Simulation summary

Ga2SiS in I-42d by a learned potential, harmonic, on a structure that the potential relaxed and DFT didn't → ω_upper/ω_lower of the lowest phonon gap (MLIP, 1 if none) 1.17, EZP (ML potential) 42.5 meV/atom, S_vib (298 K, MLIP) 113.2 J/(mol K)
Ta3W2B5 in Cmcm by a learned potential, harmonic, on a structure that the potential relaxed and DFT didn't → ω_upper/ω_lower of the lowest phonon gap (MLIP, 1 if none) 2.06, EZP (ML potential) 68.8 meV/atom, S_vib (298 K, MLIP) 192 J/(mol K)
Y3Zr9Pt9Au3Sb16 in R3 by a learned potential, harmonic, on a structure that the potential relaxed and DFT didn't → ω_upper/ω_lower of the lowest phonon gap (MLIP, 1 if none) 1.09, EZP (ML potential) 25.0 meV/atom, S_vib (298 K, MLIP) 1528 J/(mol K)
ZrNi4Pt in F-43m by a learned potential, harmonic, on a structure that the potential relaxed and DFT didn't → ω_upper/ω_lower of the lowest phonon gap (MLIP, 1 if none) 1.13, EZP (ML potential) 34.9 meV/atom, S_vib (298 K, MLIP) 184.2 J/(mol K)
Sc2Pt6Ga15 in Cmcm, element: Sc by a learned potential, harmonic, on a structure that the potential relaxed and DFT didn't → ω_upper/ω_lower of the lowest phonon gap (MLIP, 1 if none) 1.06, EZP (ML potential) 28.1 meV/atom, S_vib (298 K, MLIP) 823 J/(mol K), scandium phonon band centre from a machine-learned interatomic potential 161 1/cm, single-axis rms vibrational amplitude of scandium at 298 K with a machine learning interatomic potential 0.095 Å
Ti2AuGa in Cmcm by PET-OMat, harmonic, on a structure that the potential relaxed and DFT didn't → ω_upper/ω_lower of the lowest phonon gap (MLIP, 1 if none) 1, EZP (ML potential) 28.5 meV/atom, S_vib (298 K, MLIP) 142.8 J/(mol K)
Si2Bi2Se in P2/m by PET-MAD, harmonic, on a structure that the potential relaxed and DFT didn't → ω_upper/ω_lower of the lowest phonon gap (MLIP, 1 if none) 1, EZP (ML potential) 33.9 meV/atom, S_vib (298 K, MLIP) 194.5 J/(mol K)
Sc4Ni2In3Si in Amm2 by PET-OMat, harmonic, on a structure that the potential relaxed and DFT didn't → ω_upper/ω_lower of the lowest phonon gap (MLIP, 1 if none) 1.06, EZP (ML potential) 30.0 meV/atom, S_vib (298 K, MLIP) 349 J/(mol K)
α-cadmium sulfate (CdSO4) in Pmn21 by a learned potential, harmonic, on a structure that the potential relaxed and DFT didn't → ω_upper/ω_lower of the lowest phonon gap (MLIP, 1 if none) 1.09, EZP (ML potential) 89.9 meV/atom, S_vib (298 K, MLIP) 120.6 J/(mol K) [experiment: standard entropy 123 J/(mol K) (orthorhombic, 298 K)]
PdZr7O16 in P1 by a learned potential, harmonic, on a structure that the potential relaxed and DFT didn't → ω_upper/ω_lower of the lowest phonon gap (MLIP, 1 if none) 1.01, EZP (ML potential) 72.0 meV/atom, S_vib (298 K, MLIP) 403 J/(mol K)
Na5C8S2 in Imm2 by a learned potential, harmonic, on a structure that the potential relaxed and DFT didn't → ω_upper/ω_lower of the lowest phonon gap (MLIP, 1 if none) 1, EZP (ML potential) 100.7 meV/atom, S_vib (298 K, MLIP) 286 J/(mol K)
Y2Te2S in Cmcm by PET-MAD, harmonic, on a structure that the potential relaxed and DFT didn't → ω_upper/ω_lower of the lowest phonon gap (MLIP, 1 if none) 1, EZP (ML potential) 25.1 meV/atom, S_vib (298 K, MLIP) 195.0 J/(mol K)
NiAuSn2Bi4 in C2/m by PET-MAD, harmonic, on a structure that the potential relaxed and DFT didn't → ω_upper/ω_lower of the lowest phonon gap (MLIP, 1 if none) 1.05, EZP (ML potential) 17.8 meV/atom, S_vib (298 K, MLIP) 390.4 J/(mol K)
Bi2GeSe5 in P21/c by PET-MAD, harmonic, on a structure that the potential relaxed and DFT didn't → ω_upper/ω_lower of the lowest phonon gap (MLIP, 1 if none) 1.08, EZP (ML potential) 22.0 meV/atom, S_vib (298 K, MLIP) 356.0 J/(mol K)
K2Mg3S4 in P2/c, element: K by a learned potential, harmonic, on a structure that the potential relaxed and DFT didn't → ω_upper/ω_lower of the lowest phonon gap (MLIP, 1 if none) 1, EZP (ML potential) 39.1 meV/atom, S_vib (298 K, MLIP) 275.4 J/(mol K), potassium phonon band centre from a machine-learned interatomic potential 91 1/cm
FeScTaO5 in P21/c by PET-OMat, harmonic, on a structure that the potential relaxed and DFT didn't → ω_upper/ω_lower of the lowest phonon gap (MLIP, 1 if none) 1.05, EZP (ML potential) 62.8 meV/atom, S_vib (298 K, MLIP) 165.6 J/(mol K)
Sc6Ru5Ag in Immm by a learned potential, harmonic, on a structure that the potential relaxed and DFT didn't → ω_upper/ω_lower of the lowest phonon gap (MLIP, 1 if none) 1, EZP (ML potential) 33.9 meV/atom, S_vib (298 K, MLIP) 367 J/(mol K)
Ca2Cu2Si3 in Cmcm by a learned potential, harmonic, on a structure that the potential relaxed and DFT didn't → ω_upper/ω_lower of the lowest phonon gap (MLIP, 1 if none) 1.16, EZP (ML potential) 38.3 meV/atom, S_vib (298 K, MLIP) 203.7 J/(mol K)
LaSi3As5 in Cmcm by PET-MAD, harmonic, on a structure that the potential relaxed and DFT didn't → ω_upper/ω_lower of the lowest phonon gap (MLIP, 1 if none) 1.3, EZP (ML potential) 38.5 meV/atom, S_vib (298 K, MLIP) 281.7 J/(mol K)
Ba2Sc2Te5 in Immm by PET-MAD, harmonic, on a structure that the potential relaxed and DFT didn't → ω_upper/ω_lower of the lowest phonon gap (MLIP, 1 if none) 1.05, EZP (ML potential) 19.7 meV/atom, S_vib (298 K, MLIP) 402.3 J/(mol K)
Ba3Ni3As4 in C2/m by PET-MAD, harmonic, on a structure that the potential relaxed and DFT didn't → ω_upper/ω_lower of the lowest phonon gap (MLIP, 1 if none) 1, EZP (ML potential) 24.0 meV/atom, S_vib (298 K, MLIP) 414 J/(mol K)
CaNb6Ga in Cmcm by PET-MAD, harmonic, on a structure that the potential relaxed and DFT didn't → ω_upper/ω_lower of the lowest phonon gap (MLIP, 1 if none) 1, EZP (ML potential) 24.1 meV/atom, S_vib (298 K, MLIP) 312.0 J/(mol K)
La2SiN2S2 in C2/c by PET-MAD, harmonic, on a structure that the potential relaxed and DFT didn't → ω_upper/ω_lower of the lowest phonon gap (MLIP, 1 if none) 1.04, EZP (ML potential) 60.2 meV/atom, S_vib (298 K, MLIP) 185.5 J/(mol K)
Ru2Be17 in R-3m by a learned potential, harmonic, on a structure that the potential relaxed and DFT didn't → ω_upper/ω_lower of the lowest phonon gap (MLIP, 1 if none) 1.07, EZP (ML potential) 91.5 meV/atom, S_vib (298 K, MLIP) 222 J/(mol K)
K11Bi5O12 in Cm, element: Bi by a learned potential, harmonic, on a structure that the potential relaxed and DFT didn't → ω_upper/ω_lower of the lowest phonon gap (MLIP, 1 if none) 1.29, EZP (ML potential) 39.8 meV/atom, S_vib (298 K, MLIP) 899 J/(mol K), bismuth phonon band centre from a machine-learned interatomic potential 98 1/cm, single-axis rms vibrational amplitude of bismuth at 298 K with a machine learning interatomic potential 0.111 Å
GeS3 in C2 by PET-MAD, harmonic, on a structure that the potential relaxed and DFT didn't → ω_upper/ω_lower of the lowest phonon gap (MLIP, 1 if none) 1.1, EZP (ML potential) 42.4 meV/atom, S_vib (298 K, MLIP) 122.0 J/(mol K)
Ba9Sn5Br16 in R-3m by a learned potential, harmonic, on a structure that the potential relaxed and DFT didn't → ω_upper/ω_lower of the lowest phonon gap (MLIP, 1 if none) 1, EZP (ML potential) 16.3 meV/atom, S_vib (298 K, MLIP) 1458 J/(mol K)
ScGeTaN4 in P41 by a learned potential, harmonic, on a structure that the potential relaxed and DFT didn't → ω_upper/ω_lower of the lowest phonon gap (MLIP, 1 if none) 1.03, EZP (ML potential) 76.6 meV/atom, S_vib (298 K, MLIP) 114.1 J/(mol K)
AgIn2PSe2 in I-4m2, element: Ag by a learned potential, harmonic, on a structure that the potential relaxed and DFT didn't → ω_upper/ω_lower of the lowest phonon gap (MLIP, 1 if none) 1.06, EZP (ML potential) 29.0 meV/atom, S_vib (298 K, MLIP) 235.8 J/(mol K), silver phonon band centre from a machine-learned interatomic potential 77 1/cm, single-axis rms vibrational amplitude of silver at 298 K with a machine learning interatomic potential 0.203 Å
InSi3N5 in Pna21 by PET-MAD, harmonic, on a structure that the potential relaxed and DFT didn't → ω_upper/ω_lower of the lowest phonon gap (MLIP, 1 if none) 1.02, EZP (ML potential) 101.9 meV/atom, S_vib (298 K, MLIP) 110.7 J/(mol K)
Hf3O5 in P21 by PET-OMat, harmonic, on a structure that the potential relaxed and DFT didn't → ω_upper/ω_lower of the lowest phonon gap (MLIP, 1 if none) 1, EZP (ML potential) 62.4 meV/atom, S_vib (298 K, MLIP) 170.4 J/(mol K)
La3YGa4O12 in R3c by a learned potential, harmonic, on a structure that the potential relaxed and DFT didn't → ω_upper/ω_lower of the lowest phonon gap (MLIP, 1 if none) 1.04, EZP (ML potential) 61.6 meV/atom, S_vib (298 K, MLIP) 418 J/(mol K)